We ran r2SCAN+rVV10 on CsCuCl3 (I4/mmm) and found that its energy of formation is -1.47 eV per atom.
We ran r²SCAN on LuPdGa (Pnma) and found that its share of sunlight that a flat surface absorbs is 38 %, its plasmonic quality −ε1/ε2 at 800 nm is 0.46, its reflectance at 800 nm is 63 % and its transmittance of daylight through a film 10 nm thick is 35 %.
When tetragonal VTaTe (P4/nmm) is calculated with r2SCAN+rVV10, the volume is 20.2 Å³ per atom.
We ran PBE on Ga2AlNAs2 (I-4m2) and found that its lattice constant a is 3.787 Å, its lattice constant c is 15.96 Å, its density is 4.792 g/cm³, its mean distance to the nearest neighbour is 2.273 Å and its shortest distance between two atoms is 2.128 Å.
We ran r2SCAN+U on triclinic MoVNbO8 (P1) and found that its energy of formation is -2.35 eV per atom.
When OsSe2 (Pa-3) is calculated with PBE (remark: doubtful), the density of states within about 0.4 eV of the Fermi level is 0.088 states/eV per atom.
When hexagonal ScTlS2 (P63/mmc) is calculated with PBE, the density is 5.53 g/cm³, the energy above competing phases is -44 meV/atom and the cohesive energy is 4.45 eV/atom.
We ran r²SCAN on cubic sodium hexafluoroantimonate (Fm-3m) (remark: doubtful) and found that its hole mass (harmonic mean over directions) is 4.837 m_e.